{"formula": "Al6Fe5", "sg": "I4/mmm, no. 139", "xc": "DFT-r2SCAN", "conventional cell volume [Å³]": 271.3, "number of formula units Z": 2}
{"formula": "Al9Co2Y", "sg": "P6/mmm, no. 191", "xc": "DFT-r2SCAN", "cell volume V (12 atoms) [Å³]": 200.3, "volume per atom [Å³]": 16.69}